Computed values

| formula | space group | method | band centre from the Fermi level (filled shells, Sb 5p) [eV] | electrons per atom (filled shells, P 3p) | band centre from the Fermi level (filled shells, P 3p) [eV] |
|---|---|---|---|---|---|
| Ca2GaSbP | P2_1/m | r2SCAN+rVV10 | -2.65 | 4.6 | -2.61 |